r2SCAN+rVV10 run on Hf(101̄0)/Ba₂BiSbO₆(101̄1) interface finished: shortest film–substrate distance = 1.95 angstrom, interfacial dipole shift = 2.54 eV
r2SCAN+rVV10 run on MoC(112̄0)/AlN(112̄0) interface finished: shortest film–substrate distance = 1.61 angstrom, interfacial dipole shift = 1.06 eV
r2SCAN+rVV10 run on cubic C(111)/Rb₂CaH₄(001) interface finished: shortest film–substrate distance = 1.10 angstrom
r2SCAN+rVV10 run on Im-3m Fe(110) on P-1 Ca2V2O7(101) finished: shortest film–substrate distance = 1.93 angstrom, interfacial dipole shift = 1.42 eV
r2SCAN+rVV10 run on PtSi(100)/HfGeO₄(112) interface finished: shortest film–substrate distance = 1.65 angstrom, interfacial dipole shift = 0.467 eV
r2SCAN+rVV10 run on LiTl(100)/Rb₂Se₃(010) interface finished: shortest film–substrate distance = 2.41 angstrom, interfacial dipole shift = 0.35 eV
r2SCAN+rVV10 run on Cmcm Pd3Te2(010) on R-3m NaTmS2(10-14) finished: shortest film–substrate distance = 2.43 angstrom, interfacial dipole shift = 0.74 eV
r2SCAN+rVV10 run on Mn₅Ge₃(0001)/SrZn₂P₂(0001) interface finished: shortest film–substrate distance = 2.28 angstrom, interfacial dipole shift = -1.02 eV
r2SCAN+rVV10 run on Ir(100)/LiOH(001) interface finished: shortest film–substrate distance = 2.12 angstrom, interfacial dipole shift = 3.05 eV
r2SCAN+rVV10 run on FePt(001)/Cu₃TaS₄(100) interface finished: shortest film–substrate distance = 2.36 angstrom, interfacial dipole shift = -0.396 eV
r2SCAN+rVV10 run on HfN(100)/tetragonal HfO₂(001) interface finished: shortest film–substrate distance = 2.08 angstrom, interfacial dipole shift = -1.63 eV
r2SCAN+rVV10 run on Ni₃S₂(213̄1)/Si₂N₂O(110) interface finished: shortest film–substrate distance = 1.71 angstrom, interfacial dipole shift = -0.418 eV
r2SCAN+rVV10 run on ZrN(100)/BAsO₄(100) interface finished: shortest film–substrate distance = 1.98 angstrom, interfacial dipole shift = -4.73 eV
r2SCAN+rVV10 run on P-31c Ti3O(10-10) on Pmc21 AlGaN2(010) [wurtzite (10-10)] finished: shortest film–substrate distance = 1.91 angstrom, interfacial dipole shift = -0.412 eV
r2SCAN+rVV10 run on Fe(110)/SiO₂(110) (I4̄2d) interface finished: shortest film–substrate distance = 2.02 angstrom
r2SCAN+rVV10 run on ZrN(100)/PbSe(100) interface finished: shortest film–substrate distance = 2.85 angstrom
r2SCAN+rVV10 run on Al(100)/CaCN₂(011̄2) interface finished: shortest film–substrate distance = 2.09 angstrom, interfacial dipole shift = 2.10 eV
r2SCAN+rVV10 run on RuAl(110)/Mg₂GeO₄(110) interface finished: shortest film–substrate distance = 2.04 angstrom, interfacial dipole shift = -0.153 eV
r2SCAN+rVV10 run on Y₃Al₅O₁₂(110)/SrHfO₃(001) interface finished: shortest film–substrate distance = 1.75 angstrom
r2SCAN+rVV10 run on P6/mmm SrPd5(0001) on F-43m AlP(110) finished: shortest film–substrate distance = 2.26 angstrom, interfacial dipole shift = 0.0962 eV
r2SCAN+rVV10 run on hexagonal Co(101̄0)/In₄Sn₃O₁₂(001) interface finished: shortest film–substrate distance = 1.81 angstrom, interfacial dipole shift = -0.360 eV
r2SCAN+rVV10 run on YCu₅(101̄0)/Sr₄P₂O(101) interface finished: shortest film–substrate distance = 2.30 angstrom, interfacial dipole shift = 2.53 eV
r2SCAN+rVV10 run on TaP(001)/Al(111) interface finished: shortest film–substrate distance = 2.66 angstrom
r2SCAN+rVV10 run on Ag(110)/KDyS₂(101̄4) interface finished: shortest film–substrate distance = 2.58 angstrom, interfacial dipole shift = 1.26 eV